DFT results

| Formula | Symmetry | Theory | Result |
|---|---|---|---|
| AgHgSe | #12 | r2SCAN+rVV10 shifted to the HSE06 gap | computed absorption onset energy minus bandgap 0.53 eV; direct absorption onset at α = 10 μm⁻¹ 2.13 eV; ideal solar conversion efficiency of a 0.5 micron thick PV cell without phonon-assisted absorption 17.2 % |
| Nb<sub>3</sub>VCN<sub>2</sub> | #71 | r²SCAN | electron-phonon resistivity at 300 K 47.4 uOhm cm |
| CoPtF<sub>6</sub> | #148 | r2SCAN+U | phonon cut-off frequency ν<sub>max</sub> 635 1/cm; highest zone-centre LO frequency 625 1/cm; average phonon frequency 304 1/cm; θ<sub>D</sub> (from mean phonon frequency) 584 K; largest gap in the vibrational density of states (VDOS) 170 1/cm; zero-point energy 56.6 meV atom⁻¹ |
| BaMg2O3 | P-3m1 | AFQMC on cohesion (with the RPA's size correction) | AFQMC cohesive energy 4.83 eV/atom; correlation fraction of the cohesive energy (E<sub>coh</sub>^corr/E<sub>coh</sub>) 38 % |
| C<sub>14</sub>H<sub>20</sub>MnN<sub>2</sub>O<sub>14</sub> | #2 | r2SCAN+U+rVV10 shifted to the HSE06 gap | refractive index at 589 nm nearly normal to the ac plane 1.49; 589 nm refractive index along an indicatrix axis inclined at 42° to a 1.86; 589 nm refractive index for polarization 44° off the c-axis 1.95 |
| RbCuUS<sub>4</sub> | #2 | r²SCAN | valence-band effective DOS at 300 K 5.6e+20 cm⁻³; splitting between the top valence band and the next same-spin band 0.00 eV; energy offset to the valence-band maximum of the other spin channel 0.01 eV |
| BaLaCuS<sub>3</sub> | #11 | PET-MAD-S 1.6 (machine-learned potential) | atomic volume 26.4 Å^3/atom |
| La<sub>4</sub>Ge<sub>3</sub>S<sub>12</sub> | #161 | r²SCAN | electron density-of-states effective mass 5.7 mₑ; 300 K effective density of conduction-band states N<sub>C</sub> 3.4e+20 cm⁻³; energy separation to the next conduction band 0.00 eV; hole mass 1.8 mₑ; DOS effective mass m*<sub>DOS</sub> (holes) 3.1 mₑ; valence-band effective DOS at 300 K 1.3e+20 cm⁻³ |